First-principles data

Mg3Be3NiO8 (space group C2/m) | SCAN | volume of the unit cell (Z = 2) 244.3 Å³ | volume per atom 8.145 Å³
CsTlNiF6 (space group F-43m) | r²SCAN+U | conventional cell volume (Z = 4) 604.1 Å³
Ga4P3Bi (space group P-43m) | PET-MAD-S 1.6 (machine-learned potential) | volume of the conventional unit cell 182.8 Å³ | number of formula units Z 1 | volume per atom 22.86 Å³
1T-SnSe2 (space group P-3m1) | r²SCAN+rVV10 | conventional cell volume (3 atoms) 78.99 Å³ | volume per atom 26.33 Å³
Mg2ZnSSe2 (space group Imm2) | TPSSh | cell volume V (12 atoms) 288.2 Å³
Ac3IrC4 (space group C2/m) | r²SCAN+rVV10 | cell volume V 314.4 Å³ | number of formula units Z 2
ZnAlPO (space group P1) | r²SCAN+rVV10 | unit cell volume (Z = 20) 1215 Å³ | volume per atom 15.19 Å³
antifluorite K2Te | DFT (r2SCAN) | unit cell volume (Z = 4) 548.5 Å³